| formula | space group | method | volume scaling exponent of the magnetic moment | bulk modulus [GPa] |
|---|---|---|---|---|
| intermetallic Sr₈Ca₂La | C2/m | r2SCAN | 0.37 | 13.6 |
| C15 LuFe₂ | Fd-3m | r2SCAN | 0.92 | 103 |
| intermetallic HfTi₂Ga | Cmcm | r2SCAN | 1.76 | 119 |
| Sr₄Cu₃Mn₂O₄S₄ | Ibam | r2SCAN | 0.10 | 88.1 |
| intermetallic Ti₂VIr | P4₂/mmc | r2SCAN | 2.14 | 198 |
| intermetallic V₅W₂Cr | I4/mmm | r2SCAN | 6.62 | 210 |
| yttrium manganese gallium carbide (YMn₂Ga₂C) | P4/mmm | r2SCAN | 0.99 | 114 |
| strontium zirconium iridium oxide (Sr₂ZrIrO₆) | P2₁/c | r2SCAN | 0.15 | 178 |
| lanthanum chromium germanide (LaCrGe₃) | P6₃/mmc | r2SCAN | 1.43 | 76.5 |
| intermetallic La₂Ni₃Ga | P6₃/mmc | r2SCAN | 3.64 | 84.1 |
| lanthanum cobalt nickel arsenide (La₂CoNi₃As₄) | P-4m2 | r2SCAN | 0.98 | 120 |